Calculated properties

Formula  Symmetry  Functional  Volume [A^3/atom]
Co-Ni-Ag compound Co3Ni2Ag3  Cmmm, no. 65  N12  13
Rh-Ru-Pt compound RhRu6Pt  P-6m2, no. 187  DFT (PBEsol)  14